Calculated properties

Cs2I6Po (No. 225), (111)-oriented surface, film 13.5 angstroms in thickness / HSE06 hybrid DFT / mean nearest-neighbor separation: 3.241 Å / film thickness t from the outermost nuclear positions: 10.42 Å / shortest nearest-neighbor distance: 2.978 Å
MgSn5Se6 (C2/m), +5.4% shear strain between [100] and [010] / HSE06 hybrid DFT / mean nearest-neighbor separation: 2.808 Å / shortest Se–neighbor distance in the first coordination shell: 2.712 Å / longest Se bond length in the first coordination shell: 3.344 Å
IrTi, film, in (010) orientation,, ~8 Å thick ({110} of the parent tetragonal lattice), outermost Ir replaced by Pt / GGA-PBEsol / mean nearest-neighbor separation: 2.646 Å / distance between the outermost atomic planes: 6.426 Å / distance from a substituted site to the nearest host atom in the film: 2.595 Å
Ag4Cu (No. 166), (0001)-oriented surface, film 11.4 angstroms in thickness / r2SCAN meta-GGA / mean nearest-neighbor separation: 2.753 Å / film thickness t from the outermost nuclear positions: 9.054 Å / shortest nearest-neighbor distance: 2.683 Å
LaNi3Zn2 (No. 63), (110)-oriented surface, film 12.2 angstroms in thickness / r2SCAN meta-GGA / mean nearest-neighbor separation: 2.474 Å / film thickness t from the outermost nuclear positions: 11.50 Å / shortest nearest-neighbor distance: 2.271 Å
gallium monochloride (GaCl) (No. 12), atomically thin sheet, 2 monolayers / r²SCAN+D3(BJ) / mean nearest-neighbor separation: 2.400 Å / distance between the outermost atomic planes: 8.947 Å / avg. interlayer spacing: 5.562 Å
As2FeV (No. 26), AFM ↑↓↑↓ / GGA-PBEsol / mean nearest-neighbor separation: 2.370 Å
Al4Pt2TiW (No. 25), (001) in-plane biaxial strain of -3%, no out-of-plane cell relaxation / r2SCAN meta-GGA / mean nearest-neighbor separation: 2.624 Å / shortest Pt–neighbor distance in the first coordination shell: 2.585 Å / longest Pt bond length in the first coordination shell: 2.833 Å